Simulation summary

InAlSb2 (P-4m2) / r2SCAN+SOC (remark: The undoped crystal's own electrons and holes change the coefficient by 10 μV/K or more up to 10¹⁸ per cm³ at 900 K, and the second set's often at heavier doping and lower temperature too. Those values hang on the gap, and on giving electrons and holes the same relaxation time. r2SCAN usually makes a gap too narrow. HSE06 gives these bands a gap of 1.02 eV) / intrinsic Seebeck coefficient along the a axis at 600 K -305 μV/K / intrinsic Seebeck coefficient along the a axis at 900 K -226 μV/K / thermoelectric power of the undoped crystal parallel to the c axis at 600 K -364 μV/K / thermoelectric power of the undoped crystal parallel to the c axis at 900 K -238 μV/K
Ca2Bi2Se5 (P-3m1) / HSE06+SOC / thermoelectric power of the undoped crystal at 600 K -209 μV/K / thermoelectric power of the undoped crystal at 900 K -164 μV/K
MgZn2P2 (P-3m1) / HSE06+SOC / thermoelectric power of the undoped crystal at 600 K -587 μV/K / thermoelectric power of the undoped crystal at 900 K -390 μV/K
α-GeSe (Pnma) / HSE06+SOC / intrinsic Seebeck coefficient along the a axis at 900 K -560 μV/K / intrinsic b-axis thermopower at 900 K -142 μV/K / thermoelectric power of the undoped crystal parallel to the c axis at 900 K -328 μV/K
Ag5AuF6 (C2/m) / r2SCAN+SOC (remark: The undoped crystal's own electrons and holes change the coefficient by 10 μV/K or more up to 10¹⁸ per cm³ at 600 K and up to 10²⁰ at 900 K, and the second set's often at heavier doping and lower temperature too. Those values, of which some even have their sign reversed, hang on the gap, and on giving electrons and holes the same relaxation time. r2SCAN usually makes a gap too narrow. HSE06 gives these bands a gap of 1.76 eV) / intrinsic S(600 K) along the σ_max axis -327 μV/K / intrinsic S(900 K) along the σ_max axis -284 μV/K / undoped Seebeck coefficient along the second-best conducting direction at 600 K -212 μV/K / undoped Seebeck coefficient along the second-best conducting direction at 900 K -234 μV/K / intrinsic thermopower along the third most conductive direction at 600 K -208 μV/K / intrinsic thermopower along the third most conductive direction at 900 K -198 μV/K
BaAgAs (P63/mmc) / r2SCAN+SOC (remark: The undoped crystal's own electrons and holes change the coefficient by 10 μV/K or more up to 10¹⁸ per cm³ at 600 K and up to 10¹⁹ at 900 K, and the second set's often at heavier doping and lower temperature too. Those values hang on the gap, and on giving electrons and holes the same relaxation time. r2SCAN usually makes a gap too narrow. HSE06 gives these bands a gap of 0.65 eV) / intrinsic Seebeck coefficient along the a axis at 300 K -80 μV/K / intrinsic Seebeck coefficient along the a axis at 600 K 76 μV/K / intrinsic Seebeck coefficient along the a axis at 900 K 82 μV/K / thermoelectric power of the undoped crystal parallel to the c axis at 300 K -174 μV/K / thermoelectric power of the undoped crystal parallel to the c axis at 600 K 9 μV/K / thermoelectric power of the undoped crystal parallel to the c axis at 900 K 46 μV/K
BaAg2O4 (I41/a) / r2SCAN+SOC (remark: The undoped crystal's own electrons and holes change the coefficient by 10 μV/K or more up to 10¹⁹ per cm³ at 900 K, and the second set's often at heavier doping and lower temperature too. Those values hang on the gap, and on giving electrons and holes the same relaxation time. r2SCAN usually makes a gap too narrow; The holes are so heavy that they may hop rather than move in bands, which the calculation assumes) / intrinsic Seebeck coefficient along the a axis at 600 K 436 μV/K / intrinsic Seebeck coefficient along the a axis at 900 K 247 μV/K / thermoelectric power of the undoped crystal parallel to the c axis at 600 K 46 μV/K / thermoelectric power of the undoped crystal parallel to the c axis at 900 K 30 μV/K
Ag2GeTeS2 (Imm2) / r2SCAN+SOC (remark: The undoped crystal's own electrons and holes change the coefficient by 10 μV/K or more up to 10¹⁸ per cm³ at 600 K and up to 10¹⁹ at 900 K, and the second set's often at heavier doping and lower temperature too. Those values, of which some even have their sign reversed, hang on the gap, and on giving electrons and holes the same relaxation time. r2SCAN usually makes a gap too narrow. HSE06 gives these bands a gap of 0.97 eV) / intrinsic Seebeck coefficient along the a axis at 300 K -158 μV/K / intrinsic Seebeck coefficient along the a axis at 600 K -191 μV/K / intrinsic Seebeck coefficient along the a axis at 900 K -211 μV/K / intrinsic b-axis thermopower at 300 K -727 μV/K / intrinsic b-axis thermopower at 600 K -441 μV/K / intrinsic b-axis thermopower at 900 K -324 μV/K
TiS2 (R-3m) / r2SCAN+SOC (remark: The undoped crystal's own electrons and holes change the coefficient by 10 μV/K or more up to 10¹⁹ per cm³ at 300 K, up to 10²⁰ at 600 K and up to 10²⁰ at 900 K, and the second set's often at heavier doping and lower temperature too. Those values hang on the gap, and on giving electrons and holes the same relaxation time. r2SCAN usually makes a gap too narrow. HSE06 gives these bands a gap of 0.61 eV) / intrinsic Seebeck coefficient along the a axis at 300 K 147 μV/K / intrinsic Seebeck coefficient along the a axis at 600 K 97 μV/K / intrinsic Seebeck coefficient along the a axis at 900 K 70 μV/K / thermoelectric power of the undoped crystal parallel to the c axis at 300 K -330 μV/K / thermoelectric power of the undoped crystal parallel to the c axis at 600 K -236 μV/K / thermoelectric power of the undoped crystal parallel to the c axis at 900 K 12 μV/K
AgBiP2S6 (P-1) / r2SCAN+SOC (remark: The undoped crystal's own electrons and holes change the coefficient by 10 μV/K or more up to 10¹⁸ per cm³ at 900 K, and the second set's often at heavier doping and lower temperature too. Those values hang on the gap, and on giving electrons and holes the same relaxation time. r2SCAN usually makes a gap too narrow. HSE06 gives these bands a gap of 1.56 eV) / thermoelectric power of the undoped crystal at 600 K -440 μV/K / thermoelectric power of the undoped crystal at 900 K -264 μV/K
Cu2CdGeTe2S2 (C2) / r2SCAN+SOC (remark: The undoped crystal's own electrons and holes change the coefficient by 10 μV/K or more up to 10¹⁸ per cm³ at 600 K and up to 10¹⁹ at 900 K, and the second set's often at heavier doping and lower temperature too. Those values, of which some even have their sign reversed, hang on the gap, and on giving electrons and holes the same relaxation time. r2SCAN usually makes a gap too narrow. HSE06 gives these bands a gap of 0.97 eV) / intrinsic thermopower along the third most conductive direction at 300 K -538 μV/K / intrinsic thermopower along the third most conductive direction at 600 K -263 μV/K / intrinsic thermopower along the third most conductive direction at 900 K -165 μV/K
TiS3 (Cmcm) / HSE06+SOC / thermoelectric power of the undoped crystal at 600 K 82 μV/K / thermoelectric power of the undoped crystal at 900 K 49 μV/K